According to r2SCAN with HSE06 band edges, a Mg vacancy (V_Mg) in tetragonal Mg2CdZnO4 (space group #121) has a ZPL (e⁻ capture at q = -1) of 0.94 eV, a Franck–Condon relaxation energy on electron trapping by the -1 charge state of 0.75 eV, a mean phonon energy ħω for electron capture at q = -1 of 52 meV, a lower limit on the Huang–Rhys factor for electron capture by a center of charge -1 of 14.3 and a classical barrier for electron capture by multiphonon emission at a center of charge -1 of 0.01 eV.
According to HSE06, N-site Si (Si_N) in cubic boron nitride has a ZPL (e⁻ capture at q = 0) of 2.97 eV, a Franck–Condon relaxation energy on electron trapping by the 0 charge state of 0.68 eV, a mean phonon energy ħω for electron capture at q = 0 of 136 meV, a lower limit on the Huang–Rhys factor for electron capture by a center of charge 0 of 5.0, a classical barrier for electron capture by multiphonon emission at a center of charge 0 of 1.94 eV and a peak photon energy emitted if electron capture by the 0 charge state is radiative of 2.29 eV.
According to r2SCAN+rVV10 with HSE06 band edges, Te on Cd's site in CdZnTe2 (space group P3m1) (remark: further charges may be stable) has a zero-phonon line for hole capture in charge state -2 of 1.08 eV, a lattice relaxation energy for hole capture by the -2 charge state of 0.30 eV, an average phonon energy ⟨ħω⟩ for hole trapping at a defect of charge -2 of 12 meV, a lower-bound estimate of the Huang–Rhys parameter S for hole trapping in charge state -2 of 25.7, a classical nonradiative hole-trapping barrier (defect charge -2 before capture) of 0.50 eV and a luminescence band maximum for radiative capture of a hole by the defect with charge -2 of 0.78 eV.
According to r2SCAN+rVV10 with HSE06 band edges, Cl-site O (O_Cl) in trigonal DyAl3Cl12 (space group #151) (6c site (0.28, 0.13, 0.38)) has a ZPL (e⁻ capture at q = 0) of 4.47 eV, a Franck–Condon relaxation energy on electron trapping by the 0 charge state of 1.32 eV, a mean phonon energy ħω for electron capture at q = 0 of 38 meV, a lower limit on the Huang–Rhys factor for electron capture by a center of charge 0 of 35.1, a classical barrier for electron capture by multiphonon emission at a center of charge 0 of 1.88 eV and a peak photon energy emitted if electron capture by the 0 charge state is radiative of 3.15 eV.